1. RbK2LaBr6 (R3), +1% biaxial strain in the (0001) plane, other dimensions held: HSE06+BSE (remark: doubtful) Eb (lowest direct exciton) 2.041 eV, energy of the first bright exciton 3.726 eV, refractive index n at 589 nm with electron-hole interaction 1.793